tetragonal NbMoPt6Zn4 [I4/mmm, no. 139]; r2SCAN; unit-cell volume 352.1 Å³; number of formula units Z 2
monoclinic LiRhP2O7 [P2_1, no. 4]; r2SCAN; unit cell volume (22 atoms) 256.5 Å³; volume per atom 11.66 Å³
CaAs3 [C2/m]; r2SCAN; cell volume V 374.4 Å³; number of atoms in the cell 16; volume per atom 23.40 Å³
trigonal SnZr3SSe7 [P3m1, no. 156]; LDA; unit cell volume 279.6 Å³; number of atoms in the cell 12; volume per atom 23.30 Å³
Pd (palladium); MEAM (force field); volume of the unit cell (4 atoms) 58.82 Å³; volume per atom 14.71 Å³
CuMg3O4 [Pm-3m]; r2SCAN; volume of the conventional unit cell 73.84 Å³; number of atoms in the cell 8
tetragonal BeZnSe2 [P-4m2, no. 115]; r2SCAN+D4; unit-cell volume (Z = 1) 78.61 Å³
gamma-molybdenum monocarbide; PBEsol; unit cell volume (Z = 1) 20.30 Å³
trigonal Ti3VC2Ga2 [P3m1, no. 156]; MS1; cell volume (8 atoms) 104.8 Å³
hexagonal RbTiBr3 [P6_3/mmc, no. 194]; LDA; unit cell volume (10 atoms) 269.0 Å³
AlB2-type uranium diboride; LDA; cell volume V 31.59 Å³; number of atoms in the cell 3; volume per atom 10.53 Å³
orthorhombic Na2CuAs [Cmcm, no. 63]; r2SCAN+D3(BJ); unit cell volume 319.9 Å³; number of atoms in the cell 16
trigonal Ba3CoNb2O9 (barium cobalt niobate) [P-3m1, no. 164]; PBEsol; unit-cell volume 198.9 Å³; number of formula units Z 1
monoclinic Al5InP4As2 [Cm, no. 8]; PBE; volume of the conventional unit cell 544.0 Å³; number of formula units Z 2
La4CuAu2As8 [C2]; r2SCAN; cell volume V 710.7 Å³; number of atoms in the cell 30; volume per atom 23.69 Å³
rhombohedral Tm3Bi13O24 [R3, no. 146]; r2SCAN; unit-cell volume (hexagonal axes) 2050 Å³; number of atoms in the cell 120
rhombohedral Mg2CdB2 [R-3m, no. 166]; r2SCAN+rVV10; cell volume (hexagonal axes) 209.8 Å³; number of formula units Z 3; volume per atom 13.99 Å³
monoclinic Zr5TeS3 [Cm, no. 8]; r2SCAN; unit cell volume 388.1 Å³; number of atoms in the cell 18; volume per atom 21.56 Å³
hexagonal Sr3Pd3GeP2 [P-6m2, no. 187]; r2SCAN+rVV10; volume of the unit cell (Z = 1) 202.8 Å³
L21 UNi2In; PET-OMat-S (machine-learned potential); unit cell volume 270.0 Å³; number of atoms in the cell 16; volume per atom 16.88 Å³
WZ aluminum arsenide; PBEsol; conventional cell volume (Z = 2) 91.66 Å³; volume per atom 22.91 Å³
cubic perovskite CsMgCl3 [Pm-3m]; PBEsol; volume of the unit cell (Z = 1) 127.2 Å³
rhombohedral Fe6Ga [R-3m, no. 166]; r2SCAN; unit cell volume (hexagonal axes, 21 atoms) 250.3 Å³
orthorhombic ZrNb7Ni [Imm2, no. 44]; r2SCAN; unit cell volume 318.5 Å³; number of formula units Z 2